DFT results

Formula  Symmetry  Functional  Result
Ti2SrBaTe6  P-6m2  r2SCAN  unit cell volume 320.5 Å³; number of atoms in the cell 10
ScInB2O6  R-3  r2SCAN  unit cell volume (hexagonal axes, Z = 3) 307.5 Å³; volume per atom 10.25 Å³
InAl5N5Sb  P3m1  MACE-MPA-0 (machine-learned potential)  cell volume V 164.0 Å³; number of atoms in the cell 12
dichromium pentafluoride  C2/c  r²SCAN+rVV10  cell volume 346.9 Å³; number of atoms in the cell 28
Li2SbNbO6  R-3  r2SCAN  unit cell volume (hexagonal axes) 314.3 Å³; number of atoms in the cell 30; volume per atom 10.48 Å³
Cu3KTe2  C2/m  r²SCAN+rVV10  unit cell volume 547.2 Å³; number of atoms in the cell 24
titanium disilicide  P6_422  PBEsol  cell volume V 124.4 Å³; number of formula units Z 3
β-cristobalite-type germanium oxide  I-42d  PBEsol+D3  volume of the conventional unit cell (Z = 4) 180.1 Å³; volume per atom 15.01 Å³
ZrTiWO7  P21/c  r²SCAN+rVV10  volume of the unit cell 459.2 Å³; number of formula units Z 4
Bi4SnS7  Cm  PBEsol  unit-cell volume (24 atoms) 601.6 Å³; volume per atom 25.07 Å³
WTaSi  P-62m  PBEsol  unit cell volume 136.2 Å³; number of formula units Z 3; volume per atom 15.13 Å³
CuCdZr  P-6m2  AM05+SOC  volume of the conventional unit cell 52.28 Å³; number of formula units Z 1; volume per atom 17.43 Å³
GaAlP2  Cm  PET-MAD-S 1.6 (machine-learned potential)  cell volume V 326.2 Å³; number of atoms in the cell 16
ZnH6S4O16  P2_1/c  r²SCAN+rVV10  conventional cell volume (54 atoms) 567.0 Å³
GaAl2Ir2La2  C2/m  PBEsol  volume of the conventional unit cell 283.3 Å³; number of formula units Z 2; volume per atom 20.24 Å³
MoHg2Te2O8  C2/c  HSE06  cell volume V 1293 Å³; number of atoms in the cell 52
CdTi2  I4/mmm  r2SCAN  cell volume 109.0 Å³; number of formula units Z 2; volume per atom 18.17 Å³
Sc2BC2  I4/mmm  r2SCAN  volume of the conventional unit cell 118.7 Å³; number of formula units Z 2
Ca2LaIn3  Cmmm  r2SCAN  conventional cell volume 702.2 Å³; number of formula units Z 4; volume per atom 29.26 Å³
TiTl2Br6  C2/m  HSE06  unit-cell volume (18 atoms) 590.7 Å³
Ta2TiC3  P6_3/mmc  r2SCAN  cell volume V 131.8 Å³; number of atoms in the cell 12; volume per atom 10.98 Å³
PtCo6Ni  P-6m2  MACE-MPA-0 (machine-learned potential)  unit-cell volume (Z = 1) 92.83 Å³
InAu4La  F-43m  r2SCAN  cell volume 509.8 Å³; number of formula units Z 4; volume per atom 21.24 Å³
CsYCdSe3  Cmcm  HSEsol  cell volume (Z = 4) 739.7 Å³
Ti2CaBaO6  Fm-3m  SevenNet-0 (machine-learned potential)  cell volume 498.7 Å³; number of formula units Z 4
PbRu  Pm-3m  PBEsol  conventional cell volume 35.80 Å³; number of atoms in the cell 2; volume per atom 17.90 Å³
Cu2Sr4O7  P2_1/c  r²SCAN+U+rVV10  unit cell volume 355.9 Å³; number of atoms in the cell 26
Hf2LaKO6  I-42m  MACE-MPA-0+D3(BJ) (machine-learned potential)  unit cell volume (Z = 2) 271.5 Å³; volume per atom 13.58 Å³
CdK4P2  R-3m  LDA  volume of the unit cell (hexagonal axes, 21 atoms) 693.7 Å³; volume per atom 33.03 Å³
KRbSe  P4_2/mmc  MS-B86bl  unit cell volume (6 atoms) 262.5 Å³
cuprous selenocyanate  P6_3mc  r²SCAN+D4  unit cell volume (8 atoms) 153.8 Å³
AuCuO  I4/mmm  HSE06  volume of the unit cell 391.7 Å³; number of formula units Z 8